Calculated properties

Q: What does PBEsol give for Y2La3Si2O12 (C2/m) (remark: doubtful: the cell and its end members may not have kept one structure)?
A: The energy of mixing from Y5Si2O12 and La5Si2O12 in the C2/m structure is -0.034 meV/atom.